| crystal | space group | theory | mass per unit volume [g/cm³] | energy relative to the most stable decomposition products [meV per atom] | cohesive energy per atom [eV atom⁻¹] |
|---|---|---|---|---|---|
| In2Te3Se2 | C2/m | r2SCAN+rVV10 | 5.87 | 26 | 3.00 |